Calculated properties

- rhombohedral As3La8NP3 (R-3m, no. 166): r2SCAN+rVV10 shear modulus 40.8 GPa, Young's modulus 103 GPa, Poisson ratio 0.26, density 5.53 g/cm³, hydrostatic bulk modulus 72.2 GPa, universal anisotropy index 0.97